DFT results

GaP/AlAs₀.₁₂₅P₀.₈₇₅ grown on AlAs₀.₁₂₅P₀.₈₇₅(001) was studied in HSE06 with spin–orbit coupling, where its conduction band discontinuity ΔEc (positive if higher in the second layer) equals -0.461 eV, its valence band discontinuity ΔEv (positive if higher in the first layer) equals 0.555 eV, its calculated bandgap of the first layer equals 2.07 eV and its calculated bandgap of the second layer equals 2.17 eV. Within HSE06 with spin–orbit coupling, MgS₀.₃₁₂₅Te₀.₆₈₇₅/GaSb grown on GaSb(110) (remark: this method failed a lab check: barrier for electrons) is found to have a conduction band discontinuity ΔEc (positive if higher in the second layer) of -0.472 eV. InP/In₀.₉₃₇₅Al₀.₀₆₂₅As₀.₂₅P₀.₇₅ grown on InP(001) was studied in HSE06 with spin–orbit coupling, where its conduction band discontinuity ΔEc (positive if higher in the second layer) equals -0.031 eV, its valence band discontinuity ΔEv (positive if higher in the first layer) equals -0.128 eV, its calculated bandgap of the first layer equals 1.384 eV and its calculated bandgap of the second layer equals 1.225 eV. PbSnO₃/LaSc₀.₅Y₀.₅O₃ grown on LaSc₀.₅Y₀.₅O₃(001) was studied in a dielectric-dependent hybrid with spin–orbit coupling (remark: this method failed a lab check: barrier for electrons), where its conduction band discontinuity ΔEc (positive if higher in the second layer) equals 2.969 eV. Within HSE06 with spin–orbit coupling, In₀.₃₇₅Ga₀.₆₂₅As/Al₀.₁₈₇₅Ga₀.₈₁₂₅As₀.₆₂₅P₀.₃₇₅ grown on In₀.₁₂₅Ga₀.₈₇₅As(001) is found to have a conduction band discontinuity ΔEc (positive if higher in the second layer) of 0.614 eV, a valence band discontinuity ΔEv (positive if higher in the first layer) of 0.268 eV, a calculated bandgap of the first layer of 0.792 eV and a calculated bandgap of the second layer of 1.67 eV. Hg0.1875Cd0.1875Mg0.625S0.5Se0.1875Te0.3125/Cd0.875Mg0.125S on InP(001) was studied in HSE06 with spin–orbit coupling, where its conduction band discontinuity ΔEc (positive if higher in the second layer) equals -0.334 eV, its valence band discontinuity ΔEv (positive if higher in the first layer) equals 0.716 eV, its calculated bandgap of the first layer equals 1.927 eV and its calculated bandgap of the second layer equals 2.309 eV. Within HSE06 with spin–orbit coupling, GaAs/In₀.₃₁₂₅Al₀.₆₈₇₅As₀.₀₆₂₅P₀.₉₃₇₅ grown on GaAs(001) is found to have a conduction band discontinuity ΔEc (positive if higher in the second layer) of 0.003 eV, a valence band discontinuity ΔEv (positive if higher in the first layer) of 0.767 eV, a calculated bandgap of the first layer of 1.304 eV and a calculated bandgap of the second layer of 2.074 eV. Within HSE06 with spin–orbit coupling, CdSe/Zn₀.₁₈₇₅Mg₀.₈₁₂₅Se grown on Zn₀.₁₂₅Cd₀.₈₇₅Se(001) is found to have a conduction band discontinuity ΔEc (positive if higher in the second layer) of 1.09 eV, a valence band discontinuity ΔEv (positive if higher in the first layer) of 0.560 eV, a calculated bandgap of the first layer of 1.37 eV and a calculated bandgap of the second layer of 3.03 eV. In₀.₆₈₇₅Ga₀.₃₁₂₅As/In₀.₂₅Ga₀.₇₅As₀.₆₂₅Sb₀.₃₇₅ grown on In₀.₆₂₅Al₀.₃₇₅As(001) was studied in HSE06 with spin–orbit coupling, where its conduction band discontinuity ΔEc (positive if higher in the second layer) equals 0.337 eV, its valence band discontinuity ΔEv (positive if higher in the first layer) equals -0.321 eV, its calculated bandgap of the first layer equals 0.464 eV and its calculated bandgap of the second layer equals 0.480 eV. InP/In0.75Ga0.25P on In0.75Ga0.25P(001) was studied in HSE06 with spin–orbit coupling, where its conduction band discontinuity ΔEc (positive if higher in the second layer) equals 0.0728 eV, its valence band discontinuity ΔEv (positive if higher in the first layer) equals 0.0838 eV, its calculated bandgap of the first layer equals 1.41 eV and its calculated bandgap of the second layer equals 1.57 eV. Si/Si₀.₄₆₈₇₅Ge₀.₅₃₁₂₅ grown on Si₀.₄₆₈₇₅Ge₀.₅₃₁₂₅(001) was studied in HSE06 with spin–orbit coupling, where its conduction band discontinuity ΔEc (positive if higher in the second layer) equals 0.470 eV, its valence band discontinuity ΔEv (positive if higher in the first layer) equals -0.277 eV, its calculated bandgap of the first layer equals 0.772 eV and its calculated bandgap of the second layer equals 0.964 eV. Within HSE06 with spin–orbit coupling, In₀.₇₅Al₀.₂₅As₀.₅P₀.₅/In₀.₅Ga₀.₅As grown on InP(001) is found to have a conduction band discontinuity ΔEc (positive if higher in the second layer) of -0.387 eV, a valence band discontinuity ΔEv (positive if higher in the first layer) of -0.339 eV, a calculated bandgap of the first layer of 1.378 eV and a calculated bandgap of the second layer of 0.652 eV.